Computed values

Within r²SCAN+rVV10, Rh(SH)S in R3m is found to have a volume of 16.1 Å³ per atom.
antiperovskite MgNi₃C was studied in PBE+D3, where its Ni spin magnetic moment ms equals 0.00 μB.